Compound  Space group  Case  Method  Remark  Result
orthorhombic manganese germanium nitride  -  F at an interstitial site  r²SCAN  -  V(host + one F atom) − V(host) 7.0 Å^3; change in total magnetic moment of the cell on adding one F atom 1 Bohr magnetons
Ce4NiOS6  P63mc  -  HSE  -  calculated band-gap energy 1.2 eV
MnV4Se8  F-43m  -  r²SCAN  -  rms vibrational amplitude of manganese along a single axis at T = 0 K 0.046 Å; rms vibrational amplitude of vanadium along a single axis at T = 0 K 0.043 Å; rms vibrational amplitude of selenium along a single axis at T = 0 K 0.041 Å
Ca2TiSiO6  Fm-3m  -  r²SCAN  has imaginary modes  optical dielectric constant 4.61; refractive index n 2.15; Δn 0.000; sub-gap reflectivity R 0.133; optical polarizability 13.3 Å³ per formula unit; wavenumber of the highest-lying longitudinal polar phonon 879 cm⁻¹
NiAs-type vanadium monophosphide  -  -  r²SCAN  -  stiffness coefficient c11 196 GPa; stiffness coefficient c12 34.2 GPa; stiffness coefficient c13 98.3 GPa; stiffness coefficient c33 328 GPa; stiffness coefficient c44 181 GPa
CsLi6BiO6  R-3m  -  r²SCAN  -  me* 0.51 m_e
Pd2B  Pnnm  +1% uniaxial strain along [001]  r²SCAN  -  frequency of the lowest Γ-point optical mode (negative values denote imaginary frequencies) 93.51 cm⁻¹
InSb2Te4  R-3m  -  r2SCAN+rVV10  -  calculated band-gap energy 0.0 eV
YAlTeO6  P-31c  Al-on-Y antisite defect  r2SCAN with HSE06 band edges  further charges may be stable  unpaired-spin count for q = +1 1; unpaired-spin count for q = 0 0.00
PbFeO(BO3)  Pnma  -  r2SCAN+U  -  electron effective mass along a 10 m_e; effective electron mass in the c direction 11 m_e
InB3N2As2  P3m1  -  r²SCAN  -  D(E) averaged from about 0.2 eV below to about 0.2 eV above EF 0.057 states/eV per atom
vertical WSi2N4/In2Se3-oct heterostructure of monolayers  -  -  HSE06 with r2SCAN's spin-orbit shift  -  calculated bandgap of the bottom layer 1.50 eV; calculated bandgap of the top layer 2.73 eV
MgLaPd4In2  R-3m  -  MACE-MPA-0 (machine-learned potential)  -  Hill-averaged shear modulus GH 24.29 GPa; E_VRH 65.86 GPa; elastic constant C11 133.7 GPa; elastic constant C12 74.77 GPa; elastic constant C13 55.40 GPa; elastic constant C33 80.69 GPa
CuCoTe4  C2/m  -  r²SCAN  -  N(EF) including spin-orbit coupling 0.40 per eV per atom
Ca3NiGa3Ge2  P-62m  -  r²SCAN  -  bulk modulus 67 GPa
ordered CdTe0.25Se0.75 (1 0 0)  Pmm2  top layer Cd2Se2, then Cd2TeSe, from the bulk band edges  r2SCAN+rVV10  -  surface EA 4.8 eV
Nb5Sn  Cmmm  -  r²SCAN  -  formation energy -0.1 eV/atom
Sc2Fe3Si  Amm2  -  r2SCAN + spin-orbit coupling  -  μ₀M_spin 0.69 T
Si2Se  Cmcm  hole carriers  r2SCAN + spin-orbit coupling  The undoped crystal's own electrons and holes change the coefficient by 10 μV/K or more up to 10¹⁹ per cm³ at 300 K, up to 10²⁰ at 600 K and up to 10²⁰ at 900 K, and the second set's often at heavier doping and lower temperature too. Those values, of which some even have their sign reversed, hang on the gap, and on giving electrons and holes the same relaxation time. r2SCAN usually makes a gap too narrow. HSE06 gives these bands a gap of 0.50 eV  maximum PF/τ at 300 K 4.5 ×10¹⁰ W/(m K² s); maximum PF/τ at 600 K 11 ×10¹⁰ W/(m K² s); maximum PF/τ at 900 K 17 ×10¹⁰ W/(m K² s)
SmCrB4  Pbam  -  r²SCAN  -  maximum sphere-projected spin moment ms without 4f moments 1.77 Bohr magnetons; energy of the lowest competing magnetic order relative to the lowest altermagnetic order -225 meV per magnetic atom
Sr2EuUO6  P2_1/c  -  r²SCAN  -  absolute local spin moment on Eu including SOC 6.18 Bohr magnetons; absolute local spin moment on U including SOC 0.52 Bohr magnetons
Ag2HgSiTe4 (0 0 1)  I-42m  top layer half a layer of Ag, then 2 Te, from the bulk band edges  HSE  -  surface EA 4.3 eV
W3VS8  P-6m2  -  HSE03  -  highest spin magnetic moment among all atomic sites 1.104 Bohr magnetons
C3H6N8  P-1  at 2 GPa  LDA  -  calculated minimum direct band gap 3.889 eV
thallic fluoride (1 0 0)  Pnma  top layer F, then 2 F, Tl and F, from the bulk band edges  r²SCAN  -  surface ionization energy 10.7 eV
ZnNb2Se4  C2/m  -  r²SCAN  -  stiffness coefficient c46 -2.1 GPa
amorphous Zr0.61Ta0.33Nb0.06O2.195  -  -  r2SCAN+rVV10  a learned potential made the glass; this method failed its lab check; its conductivities tend to be low  vibrational thermal conductivity at 100 K in the Allen–Feldman model 0.421 W m⁻¹ K⁻¹; vibrational thermal conductivity at 150 K in the Allen–Feldman model 0.593 W m⁻¹ K⁻¹; vibrational thermal conductivity at 200 K in the Allen–Feldman model 0.720 W m⁻¹ K⁻¹; vibrational thermal conductivity at 250 K in the Allen–Feldman model 0.811 W m⁻¹ K⁻¹; vibrational thermal conductivity at 400 K in the Allen–Feldman model 0.961 W m⁻¹ K⁻¹; vibrational thermal conductivity at 500 K in the Allen–Feldman model 1.01 W m⁻¹ K⁻¹
Mg3Zn4Al2  C2/m  -  r²SCAN  -  bulk modulus 63 GPa
C4H9NaO7  P-1  conduction electrons  HSE06 + spin-orbit coupling  -  maximum PF/τ at 300 K 5.6 ×10¹⁰ W/(m K² s); maximum PF/τ at 600 K 9.7 ×10¹⁰ W/(m K² s); maximum PF/τ at 900 K 11 ×10¹⁰ W/(m K² s)
rock-salt titanium(IV) carbide  Fm-3m  dilute Te impurity  r²SCAN  it replaces C; with a chemical potential of -0.93 eV for the replaced atom  enthalpy of solution from the pure element 4.89 eV
Zn2SnGeAs4  I-4  neutral Zn monovacancy, site 2a at 0 0 0, Zn-rich  r²SCAN  -  unrelaxed defect formation energy 2.75 eV; ΔM_net 0.0 Bohr magnetons
Bi2O2Te  I4/mmm  Ru substituting for Bi, 1 in 10  LDA  -  D(E) averaged from about 0.4 eV below to about 0.4 eV above EF 0.220 states/eV per atom; spin polarization near the Fermi level 4.68 %; net spin magnetic moment per cell 0.853 Bohr magnetons; highest spin magnetic moment among all atomic sites 0.573 Bohr magnetons